rhombohedral Ta$_{2}$Mn$_{3}$Co (R$\bar{3}$m)
functional: r2SCAN
logarithmic volume derivative of the magnetic moment: 1.71
B: 184 GPa

rhombohedral BiIn$_{2}$Te$_{4}$ (R$\bar{3}$m)
functional: optB86b-vdW
mean atomic volume: 32 Å³ per atom

rhombohedral InP$_{2}$S$_{6}$ (R3)
functional: r2SCAN+rVV10
net magnetization: 0.1 μB per atom

Ag3NbO4 (Imm2)
functional: TASK
calculated band-gap energy: 1.3 eV